First-principles data

r²SCAN+rVV10 gives orthorhombic InGaS3 (indium gallium sulfide) in Cmc2_1 a unit cell volume (Z = 4) of 445.8 Å³.